Calculated properties

r2SCAN+U run on Na4NiOF4 (P4/nmm) finished: net magnetic moment = 0.00 μB per formula unit
GGA-PBEsol run on Mg3Sc4Rh (P4/mmm) (remark: doubtful) finished: net magnetic moment = 0.16 μB per formula unit
r2SCAN+U run on elpasolite Rb2NaCrF6 finished: net magnetic moment = 3.0 μB per formula unit
r²SCAN run on K3NbO4 (I-42m) finished: net magnetic moment = 0.00 μB per formula unit